ThCu$_{2}$P$_{2}$(0001) (P$\bar{3}$m1)/AgBr(111) (Fm$\bar{3}$m) heterostructure; r2SCAN+rVV10 with HSE06 band edges; E$_{v}$(ThCu$_{2}$P$_{2}$) - E$_{v}$(AgBr): 1.00 eV; E$_{c}$(ThCu$_{2}$P$_{2}$) - E$_{c}$(AgBr): -0.590 eV
CaO(100) (Fm$\bar{3}$m)/RbBr(100) (Fm$\bar{3}$m) heterostructure; r2SCAN+rVV10 with HSE06 band edges; E$_{v}$(CaO) - E$_{v}$(RbBr): 1.68 eV; E$_{c}$(CaO) - E$_{c}$(RbBr): 1.63 eV
Zn$_{2}$SnO$_{4}$(100) (Imma) [spinel (110)]/TaRuSb(110) (F$\bar{4}$3m) heterostructure; r2SCAN+rVV10 with HSE06 band edges; E$_{v}$(Zn$_{2}$SnO$_{4}$) - E$_{v}$(TaRuSb): -2.03 eV; E$_{c}$(Zn$_{2}$SnO$_{4}$) - E$_{c}$(TaRuSb): -0.464 eV
CuAlSe$_{2}$(101) (I$\bar{4}$2d)/WSe$_{2}$(0001) (P6$_{3}$/mmc) heterostructure; r2SCAN+rVV10 with HSE06 band edges; E$_{v}$(CuAlSe$_{2}$) - E$_{v}$(WSe$_{2}$): -0.765 eV; E$_{c}$(CuAlSe$_{2}$) - E$_{c}$(WSe$_{2}$): 0.129 eV
NaYS$_{2}$(0001) (R$\bar{3}$m)/CaMg$_{2}$Bi$_{2}$(0001) (P$\bar{3}$m1) heterostructure; r2SCAN+rVV10 with HSE06 band edges; E$_{v}$(NaYS$_{2}$) - E$_{v}$(CaMg$_{2}$Bi$_{2}$): -2.72 eV
Fddd Sc2Se3(001) on F-43m GaSb(110); r2SCAN+rVV10 with HSE06 band edges; E$_{v}$(Sc$_{2}$Se$_{3}$) - E$_{v}$(GaSb): -1.10 eV; E$_{c}$(Sc$_{2}$Se$_{3}$) - E$_{c}$(GaSb): -0.46 eV
SrHBr(001) (P4/nmm)/Se(10$\bar{1}$0) (P3$_{1}$21) heterostructure; r2SCAN+rVV10 with HSE06 band edges; E$_{v}$(SrHBr) - E$_{v}$(Se): -1.34 eV; E$_{c}$(SrHBr) - E$_{c}$(Se): 1.86 eV
Pnma BaSi2O5(100) on P63/mmc MoSe2(0001); r2SCAN+rVV10 with HSE06 band edges; E$_{v}$(BaSi$_{2}$O$_{5}$) - E$_{v}$(MoSe$_{2}$): -0.70 eV; E$_{c}$(BaSi$_{2}$O$_{5}$) - E$_{c}$(MoSe$_{2}$): 4.57 eV
CuAlO$_{2}$(11$\bar{2}$0) (R$\bar{3}$m)/WS$_{2}$(0001) (P6$_{3}$/mmc) heterostructure; r2SCAN+rVV10 with HSE06 band edges; E$_{v}$(CuAlO$_{2}$) - E$_{v}$(WS$_{2}$): -0.124 eV; E$_{c}$(CuAlO$_{2}$) - E$_{c}$(WS$_{2}$): 1.87 eV
P-4m2 HgCdTe2(100) [zincblende (110)] on F-43m AlP(110); r2SCAN+rVV10 with HSE06 band edges; E$_{v}$(HgCdTe$_{2}$) - E$_{v}$(AlP): 0.681 eV; E$_{c}$(HgCdTe$_{2}$) - E$_{c}$(AlP): -1.15 eV
SrO(100) (Fm$\bar{3}$m)/BeTe(100) (F$\bar{4}$3m) heterostructure; r2SCAN+rVV10 with HSE06 band edges; E$_{v}$(SrO) - E$_{v}$(BeTe): -2.99 eV; E$_{c}$(SrO) - E$_{c}$(BeTe): -0.60 eV
CuInS$_{2}$(110) (I$\bar{4}$2d)/InGaP$_{2}$(100) (P$\bar{4}$m2) [zincblende (110)] heterostructure; HSE06 (remark: not checked against measurements); E$_{v}$(CuInS$_{2}$) - E$_{v}$(InGaP$_{2}$): -0.07 eV; E$_{c}$(CuInS$_{2}$) - E$_{c}$(InGaP$_{2}$): -0.67 eV
Fm-3m NaI(100) on Fdd2 Ba3P4(010); r2SCAN+rVV10 with HSE06 band edges; E$_{v}$(NaI) - E$_{v}$(Ba$_{3}$P$_{4}$): -2.24 eV; E$_{c}$(NaI) - E$_{c}$(Ba$_{3}$P$_{4}$): 1.16 eV
R-3m LaCuO2(01-12) on Cmcm KCuO2(010); r2SCAN+rVV10 with HSE06 band edges; E$_{v}$(LaCuO$_{2}$) - E$_{v}$(KCuO$_{2}$): 1.28 eV; E$_{c}$(LaCuO$_{2}$) - E$_{c}$(KCuO$_{2}$): 2.15 eV
P-3m1 SnS2(0001) on P21/c Bi2O3(11-1); r2SCAN+rVV10 with HSE06 band edges; E$_{v}$(SnS$_{2}$) - E$_{v}$(Bi$_{2}$O$_{3}$): -1.32 eV; E$_{c}$(SnS$_{2}$) - E$_{c}$(Bi$_{2}$O$_{3}$): -2.10 eV
Si(110) (Fd$\bar{3}$m)/AlInP$_{2}$(100) (P$\bar{4}$m2) [zincblende (110)] heterostructure, lattice match 3; r2SCAN+rVV10 (remark: not checked against measurements); E$_{v}$(Si) - E$_{v}$(AlInP$_{2}$): 0.43 eV; E$_{c}$(Si) - E$_{c}$(AlInP$_{2}$): -0.63 eV
Fm-3m Mg2Ge(111) on Pmn21 Cu2HgSiSe4(010); r2SCAN+rVV10 with HSE06 band edges; E$_{v}$(Mg$_{2}$Ge) - E$_{v}$(Cu$_{2}$HgSiSe$_{4}$): 1.26 eV; E$_{c}$(Mg$_{2}$Ge) - E$_{c}$(Cu$_{2}$HgSiSe$_{4}$): 0.65 eV
HfO$_{2}$(11$\bar{1}$) (P2$_{1}$/c)/InGaSb$_{2}$(100) (P$\bar{4}$m2) [zincblende (110)] heterostructure; r2SCAN+rVV10 with HSE06 band edges; E$_{v}$(HfO$_{2}$) - E$_{v}$(InGaSb$_{2}$): -3.32 eV; E$_{c}$(HfO$_{2}$) - E$_{c}$(InGaSb$_{2}$): 2.24 eV
TlAgTe(101) (Pnma)/HfO$_{2}$(210) (Pca2$_{1}$) heterostructure; r2SCAN+rVV10 with HSE06 band edges; E$_{v}$(TlAgTe) - E$_{v}$(HfO$_{2}$): 3.13 eV; E$_{c}$(TlAgTe) - E$_{c}$(HfO$_{2}$): -2.03 eV
BN(0001) (P6$_{3}$/mmc)/NaHF$_{2}$(01$\bar{1}$2) (R$\bar{3}$m) heterostructure; r2SCAN+rVV10 with HSE06 band edges; E$_{v}$(BN) - E$_{v}$(NaHF$_{2}$): 2.95 eV; E$_{c}$(BN) - E$_{c}$(NaHF$_{2}$): -0.95 eV
I-42d AgInTe2(001) on P63mc CdS(10-10); r2SCAN+rVV10 with HSE06 band edges; E$_{v}$(AgInTe$_{2}$) - E$_{v}$(CdS): 0.62 eV; E$_{c}$(AgInTe$_{2}$) - E$_{c}$(CdS): -0.77 eV
I-42d ZnSiAs2(110) on P-4m2 AlInP2(100) [zincblende (110)], fit 2; r2SCAN+rVV10 with HSE06 band edges; E$_{v}$(ZnSiAs$_{2}$) - E$_{v}$(AlInP$_{2}$): 0.569 eV; E$_{c}$(ZnSiAs$_{2}$) - E$_{c}$(AlInP$_{2}$): 0.0757 eV
InP(110) (F$\bar{4}$3m)/CuAlTe$_{2}$(110) (I$\bar{4}$2d) heterostructure; r2SCAN+rVV10 with HSE06 band edges; E$_{v}$(InP) - E$_{v}$(CuAlTe$_{2}$): -0.41 eV; E$_{c}$(InP) - E$_{c}$(CuAlTe$_{2}$): -1.14 eV
F-43m HoAuSn(100) on Pmn21 AgCd2GaS4(100); r2SCAN+rVV10 with HSE06 band edges (remark: 4f levels left out); E$_{v}$(HoAuSn) - E$_{v}$(AgCd$_{2}$GaS$_{4}$): 2.00 eV; E$_{c}$(HoAuSn) - E$_{c}$(AgCd$_{2}$GaS$_{4}$): -0.19 eV
MgGeAs$_{2}$(001) (I$\bar{4}$2d)/InAs(100) (F$\bar{4}$3m) heterostructure; r2SCAN+rVV10 with HSE06 band edges (remark: not checked against measurements); E$_{v}$(MgGeAs$_{2}$) - E$_{v}$(InAs): -0.20 eV; E$_{c}$(MgGeAs$_{2}$) - E$_{c}$(InAs): 1.02 eV
Pm-3m LaAlO3(110) on F-43m CdSe(110); r2SCAN+rVV10 with HSE06 band edges; E$_{v}$(LaAlO$_{3}$) - E$_{v}$(CdSe): -1.77 eV; E$_{c}$(LaAlO$_{3}$) - E$_{c}$(CdSe): 1.70 eV
Fdd2 Ba3P4(010) on Pnma CaSnO3(010); r2SCAN+rVV10 with HSE06 band edges; E$_{v}$(Ba$_{3}$P$_{4}$) - E$_{v}$(CaSnO$_{3}$): 3.44 eV; E$_{c}$(Ba$_{3}$P$_{4}$) - E$_{c}$(CaSnO$_{3}$): 0.305 eV
Au$_{2}$O$_{3}$(100) (Fdd2)/SiO$_{2}$(110) (I$\bar{4}$2d) heterostructure; r2SCAN+rVV10 with HSE06 band edges; E$_{v}$(Au$_{2}$O$_{3}$) - E$_{v}$(SiO$_{2}$): 1.24 eV; E$_{c}$(Au$_{2}$O$_{3}$) - E$_{c}$(SiO$_{2}$): -4.08 eV
AgAlTe$_{2}$(103) (I$\bar{4}$2d)/CuInTe$_{2}$(103) (I$\bar{4}$2d) heterostructure, lattice match 2; r2SCAN+rVV10 (remark: not checked against measurements); E$_{v}$(AgAlTe$_{2}$) - E$_{v}$(CuInTe$_{2}$): -0.52 eV; E$_{c}$(AgAlTe$_{2}$) - E$_{c}$(CuInTe$_{2}$): 0.77 eV
P2/c MgWO4(010) on P41212 TeO2(101); r2SCAN+rVV10 with HSE06 band edges; E$_{v}$(MgWO$_{4}$) - E$_{v}$(TeO$_{2}$): -0.284 eV; E$_{c}$(MgWO$_{4}$) - E$_{c}$(TeO$_{2}$): 0.404 eV
BaTiO$_{3}$(110) (P4mm)/Ba$_{2}$ZrO$_{4}$(001) (I4/mmm) heterostructure; r2SCAN+rVV10 with HSE06 band edges; E$_{v}$(BaTiO$_{3}$) - E$_{v}$(Ba$_{2}$ZrO$_{4}$): -1.02 eV; E$_{c}$(BaTiO$_{3}$) - E$_{c}$(Ba$_{2}$ZrO$_{4}$): -2.34 eV
LaInO$_{3}$(110) (Pnma)/BaMg$_{2}$As$_{2}$(0001) (P$\bar{3}$m1) heterostructure; r2SCAN+rVV10 with HSE06 band edges; E$_{v}$(LaInO$_{3}$) - E$_{v}$(BaMg$_{2}$As$_{2}$): -2.31 eV; E$_{c}$(LaInO$_{3}$) - E$_{c}$(BaMg$_{2}$As$_{2}$): 0.462 eV